compound  symmetry  experiment  method  remark  formation energy [eV/atom]
Ag₂S  Cmcm  Ag2S (α): formation enthalpy -32 kJ/mol (298 K)  r2SCAN  -  -0.12
GaAuSr  Imm2  -  r2SCAN  -  -0.73
ScCl3  R-3  formation enthalpy -925.1 kJ/mol, or -2.397 eV/atom (298 K)  PET-MAD (a learned potential that was trained on r²SCAN), at its own relaxed structure and not DFT's  -  -2.45
Ga₄InAlP₂As₄  C222  -  r2SCAN  -  -0.48
Co₂Y₇S₂  Imm2  -  r2SCAN  -  -0.81
Ta₂O₃N  Pn3̄m  -  r2SCAN  -  -2.18
Hg₃BeTe₄  P4̄m2  -  revTPSS  -  -0.12
Zr2MoSe3Te3  P3m1  -  PBEsol  doubtful: it includes the strain energy of another functional's geometry  -0.82
AlMgTbLa  F4̄3m  -  r2SCAN  -  -0.29
GaCuRhSc  F4̄3m  -  r2SCAN  -  -0.62
Al₂FeO₄ spinel  -  formation enthalpy -1985 kJ/mol  rVV10  -  -2.57
NiSc₃C₄  Immm  -  r2SCAN  -  -0.54
MgPb₂N₆Ge₆O₆  R3̄  -  MACE-MPA-0 (machine-learned potential)  -  -0.75
SrYAuSe3  Cmcm  -  r²SCAN-L  -  -1.59
LaMg2Ni2  C2/m  -  r2SCAN  -  -0.20
Pd₂YBaP₂  P3̄m1  -  r2SCAN  -  -1.26